| Compound | Symmetry | Theory | Unit cell volume (hexagonal axes, Z = 3) [Å³] |
|---|---|---|---|
| Al2NP | R-3m | MACE-MPA-0 (machine-learned potential) | 142.1 |